With PBEsol+SOC, we obtain for F₆KRh in #148 (remark: other calculations of this phase find no net moment) a total spin moment per formula unit of 1.97 μB.